Simulation summary

NbSnTiZn (Pmmm); r²SCAN; resistivity times mean free path along worst axis 14.1 ×10⁻¹⁶ Ω m²
IrPY (I4$_1$md); r²SCAN; permittivity at 633 nm (ε1) 1.7; permittivity at 633 nm (ε2) 15
Al$_5$PdRu$_4$ (P4/mmm); r²SCAN; states at the Fermi level 0.61 per eV per atom
Cd$_3$Se$_3$TeZn (Pm); GGA-PBEsol; formation energy -0.53 eV per atom
PdPtCuGa (F-43m); r²SCAN; reflectance (450 nm) 46 %; reflectance (550 nm) 55 %; reflectance (633 nm) 59 %; reflectance (650 nm) 60 %
AgSe$_3$SrY (Cmcm); r2SCAN+rVV10; computed band gap 1.72 eV
HLiPd (P4/mmm); r²SCAN; interband ε2 (0.5 eV) 0.00; interband ε2 (0.75 eV) 0.00; interband ε2 (1 eV) 0.00; interband ε2 (1.25 eV) 0.03; interband ε2 (1.5 eV) 1.4; interband ε2 (2 eV) 5.2
CdI$_4$Mn (C2/m); r2SCAN+U+rVV10; volume 35.0 Å³ per atom
TiP-type AsZr; r²SCAN; elastic constant (C11) 187 GPa; elastic constant (C12) 86.5 GPa; elastic constant (C13) 94.7 GPa; elastic constant (C33) 217 GPa; elastic constant (C44) 114 GPa
AgMg$_3$Pt$_{12}$ (P4/mmm); r2SCAN-L; density of states within about 0.4 eV of the Fermi level 0.778 states/eV per atom
FeSbF4 (C2/m); r2SCAN+U; energy above hull 281 meV/atom; density 4.14 g/cm³; formation energy with spin-orbit coupling -2.093 eV/atom
Ti2CN (Pmmn); r²SCAN; volume 9.8 Å³ per atom
MgHg3Te4 (P-43m), Li on Hg's site; r2SCAN+rVV10 with HSE06 band edges; transition level above valence band (0/-1) 0.03 eV; transition level below conduction band (0/-1) 0.74 eV
Cl$_5$Fr$_4$Na (R$\bar{3}$m); r2SCAN+rVV10; field gradient Vzz (Na) 0.71 ×10²¹ V/m²; field gradient's asymmetry (Na) 0.00; quadrupole coupling size (Na) 1.79 MHz; highest NQR line (Na) 0.894 MHz
Ca$_2$FeO$_6$Zr (Fm$\bar{3}$m), using the Ba$_2$ZrFeO$_6$ cell parameters; PET-OMat-S (machine-learned potential); lowest optical phonon at the zone centre (negative if imaginary) -174.3 cm⁻¹
InLiSe$_2$ (R$\bar{3}$m); HSE; net magnetic moment 0.00 μB per atom
AgHg$_2$InS$_4$ (I$\bar{4}$2m); r2SCAN+rVV10; volume 24.9 Å³ per atom
GeHf$_4$Si (I422); r²SCAN; electrons per atom (filled shells, Hf 5d) 3.1; band centre from the Fermi level (filled shells, Hf 5d) -1.70 eV; electrons per atom (filled shells, Ge 4s) 1.2; band centre from the Fermi level (filled shells, Ge 4s) -9.29 eV; electrons per atom (filled shells, Ge 4p) 3.0; band centre from the Fermi level (filled shells, Ge 4p) -3.42 eV
Si$_{0.71}$Na$_{0.19}$Al$_{0.1}$O$_{1.665}$ glass; r2SCAN+rVV10 (remark: a learned potential made the glass; the cells have voids); harmonic heat capacity (500 K) 0.992 J/(g K); harmonic heat capacity (600 K) 1.05 J/(g K)
BaGa$_{12}$Ni$_6$ (R$\bar{3}$m); r²SCAN; volume 15.5 Å³ per atom
RbLiTe (P4/nmm); HSE; computed smallest direct gap 3.116 eV
Nb6Zn7 (R-3m); r²SCAN; electron phonon coupling lambda 0.21; three lowest branches share of lambda 10 %; superconducting temperature 0.00 K; superconducting temperature anisotropic 0.00 K; Sommerfeld coefficient with phonon enhancement 10 mJ/(K² mol of formula units); states of both spins at Fermi level 0.27 per eV per atom
Ba4TiIrO8 (Cmmm); r2SCAN shifted to the HSE06 gap; computed onset above band gap 0.37 eV; onset of direct absorption at 10 per μm 3.24 eV; direct absorption at 589 nm 0.18 per μm; efficiency of an ideal solar cell 0.5 μm thick by direct absorption 12.9 %
CaCuMg30O32 (P4/mmm), at 300 K; r²SCAN; median free path (heat carriers) 250 nm; median speed (heat carriers) 6.1 km/s; median lifetime (heat carriers) 43 ps